First-principles data

MgTa2O6 (Cmmm) by DFT (PBEsol) -> volume of the unit cell (36 atoms) 413.1 Å³
IrNi7Si4 (P-3m1) by revPBE -> cell volume V (12 atoms) 139.4 Å³
CdHgTe2 (P3m1) by DFT-LDA -> unit cell volume 135.1 Å³, number of formula units Z 1, volume per atom 33.77 Å³
Hg4Se3S (Pm) by PET-MAD-S 1.6+D3(BJ) (machine-learned potential) -> volume of the conventional unit cell 213.8 Å³, number of formula units Z 1